Computed values

Ga2Sn5Sr5 in C2/m, No. 12 was studied in DFT-r2SCAN, where its Sn 5p electron count per atom (filled states) equals 3.4 and its centre of gravity of the occupied Sn 5p states with respect to the Fermi energy equals -1.77 eV.